[r²SCAN] orthorhombic Sr₂CuZrS₅ in Cmc2₁, #36: electrons per atom (filled shells, Cu 3d) = 9.5, band centre from the Fermi level (filled shells, Cu 3d) = -2.41 eV, electrons per atom (filled shells, Zr 4d) = 2.6, electrons per atom (filled shells, S 3p) = 5.0, band centre from the Fermi level (filled shells, S 3p) = -2.47 eV
[r²SCAN+U] RbAcCuO3 in C2/m: electrons per atom (filled shells, Ac 5f) = 0.5, band centre from the valence band top (filled shells, Ac 5f) = -2.07 eV, electrons per atom (filled shells, O 2p) = 4.9, band centre from the valence band top (filled shells, O 2p) = -1.99 eV
[r²SCAN+rVV10] orthorhombic CsRbAg₂I₄ in I222, #23: electrons per atom (filled shells, I 5p) = 5.6, band centre from the valence band top (filled shells, I 5p) = -1.42 eV
[r²SCAN] orthorhombic Ir₃B₂ in Fdd2, #43: electrons per atom (filled shells, Ir 5d) = 7.8, band centre from the Fermi level (filled shells, Ir 5d) = -3.64 eV, electrons per atom (filled shells, B 2p) = 2.5, band centre from the Fermi level (filled shells, B 2p) = -5.27 eV
[r²SCAN] monoclinic Na₄ZnPd₃O₈ in C2/m, #12: electrons per atom (filled shells, Zn 3d) = 9.9, band centre from the valence band top (filled shells, Zn 3d) = -5.74 eV, electrons per atom (filled shells, Pd 4d) = 8.1, band centre from the valence band top (filled shells, Pd 4d) = -3.68 eV, electrons per atom (filled shells, O 2p) = 5.0, band centre from the valence band top (filled shells, O 2p) = -3.71 eV
[r²SCAN] ScMg2Bi in P4/mmm: electrons per atom (filled shells, Sc 3d) = 2.2, band centre from the Fermi level (filled shells, Sc 3d) = -1.61 eV, electrons per atom (filled shells, Bi 6s) = 1.8, band centre from the Fermi level (filled shells, Bi 6s) = -11.92 eV, electrons per atom (filled shells, Bi 6p) = 4.3, band centre from the Fermi level (filled shells, Bi 6p) = -3.67 eV
[r²SCAN] orthorhombic Fr₂KAm₂Si₄O₁₄ in Cmmm, #65: electrons per atom (filled shells, Si 3p) = 0.9, band centre from the Fermi level (filled shells, Si 3p) = -5.66 eV, electrons per atom (filled shells, O 2p) = 5.0, band centre from the Fermi level (filled shells, O 2p) = -3.59 eV
[r²SCAN] tetragonal Sc₃As₂ in P4/m, #83: electrons per atom (filled shells, Sc 3d) = 1.9, band centre from the Fermi level (filled shells, Sc 3d) = -2.13 eV, electrons per atom (filled shells, As 4s) = 1.6, band centre from the Fermi level (filled shells, As 4s) = -11.47 eV, electrons per atom (filled shells, As 4p) = 4.1, band centre from the Fermi level (filled shells, As 4p) = -3.45 eV
[r²SCAN] orthorhombic CePtAl in Pnma, #62: electrons per atom (filled shells, Ce 5d) = 2.2, band centre from the Fermi level (filled shells, Ce 5d) = -2.75 eV, electrons per atom (filled shells, Ce 4f) = 1.2, band centre from the Fermi level (filled shells, Ce 4f) = -0.32 eV, electrons per atom (filled shells, Pt 5d) = 8.9, band centre from the Fermi level (filled shells, Pt 5d) = -3.87 eV
[r²SCAN] monoclinic La₄Rh₂Zn₅ in P2/m, #10: electrons per atom (filled shells, Zn 3d) = 10, band centre from the Fermi level (filled shells, Zn 3d) = -7.30 eV
[r²SCAN] monoclinic CaZrSiO₅ in C2/c, #15: electrons per atom (filled shells, Zr 4d) = 1.7, band centre from the valence band top (filled shells, Zr 4d) = -2.87 eV, electrons per atom (filled shells, Si 3p) = 0.9, band centre from the valence band top (filled shells, Si 3p) = -3.83 eV, electrons per atom (filled shells, O 2p) = 5.1, band centre from the valence band top (filled shells, O 2p) = -2.03 eV
[r²SCAN] hexagonal LaNi₄Zn in P6̄m2, #187: electrons per atom (filled shells, La 5d) = 2.6, band centre from the Fermi level (filled shells, La 5d) = -2.86 eV, electrons per atom (filled shells, La 4f) = 0.2, band centre from the Fermi level (filled shells, La 4f) = -1.79 eV, electrons per atom (filled shells, Ni 3d) = 8.9, band centre from the Fermi level (filled shells, Ni 3d) = -1.71 eV